First-principles data

orthorhombic Cs<sub>2</sub>CdS<sub>2</sub> (Ibam, #72), Br on the S site (BrS), 1 in 12; r2SCAN+D3(BJ)-ATM; net spin magnetization integrated over the cell: 1 Bohr magnetons; largest on-site spin moment: 0.184 Bohr magnetons
monoclinic In<sub>6</sub>AlAs<sub>2</sub>Sb<sub>5</sub> (Cm, #8), neutral In monovacancy (VIn) (site 4 of 6), 42-atom cell; r²SCAN; net spin magnetization integrated over the cell: 1.022 Bohr magnetons; largest on-site spin moment: 0.331 Bohr magnetons
orthorhombic Ca<sub>2</sub>CoNiN<sub>2</sub> (Pmmm, #47), Os on the Co site (OsCo), 1 in 4; r²SCAN (remark: doubtful); net spin magnetization integrated over the cell: 5.7 Bohr magnetons
gamma-magnesium orthosilicate, Co on the Mg site (CoMg), 1 in 16; TASK; net spin magnetization integrated over the cell: 3.004 Bohr magnetons; largest on-site spin moment: 2.662 Bohr magnetons
tetragonal ordered GaP<sub>0.75</sub>Sb<sub>0.25</sub> (I-42m, #121), Si on the P site (SiP) (site 2 of 2), 1 in 12; r²SCAN (remark: doubtful); net spin magnetization integrated over the cell: 0.333 Bohr magnetons; largest on-site spin moment: 0.073 Bohr magnetons
orthorhombic calcium orthogermanate (Fddd, #70), Ga on the Ge site (GaGe), 1 in 6; r²SCAN; net spin magnetization integrated over the cell: 1 Bohr magnetons; largest on-site spin moment: 0.178 Bohr magnetons
cubic Cs<sub>2</sub>NaAlF<sub>6</sub> (Fm-3m, #225), S on the F site (SF), 1 in 24; PBEsol; net spin magnetization integrated over the cell: 1 Bohr magnetons; largest on-site spin moment: 0.602 Bohr magnetons
Ba3SrTa2O9 (P-3m1), Cs substituting for Ba (12-fold site), 16.7% Cs; LDA; net spin magnetization integrated over the cell: 0.912 Bohr magnetons; largest on-site spin moment: 0.078 Bohr magnetons
orthorhombic SrLa<sub>2</sub>O<sub>4</sub> (Cmcm, #63), Ba on the La site (BaLa), 12.5% Ba; r²SCAN; net spin magnetization integrated over the cell: 1 Bohr magnetons
orthorhombic AsOF (Pna2<sub>1</sub>, #33), Sn on the As site (SnAs), 1 in 8; r2SCAN+rVV10; net spin magnetization integrated over the cell: 1 Bohr magnetons; largest on-site spin moment: 0.399 Bohr magnetons
Mg2PdZn5 (I4/mmm), Mn substituting for Mg, 1 in 8; r²SCAN (remark: doubtful); net spin magnetization integrated over the cell: 3.345 Bohr magnetons
wurtzite-derived Mg<sub>2</sub>PN<sub>3</sub>, In on the P site (InP), 1 in 8; PBEsol; net spin magnetization integrated over the cell: 1.955 Bohr magnetons; largest on-site spin moment: 0.337 Bohr magnetons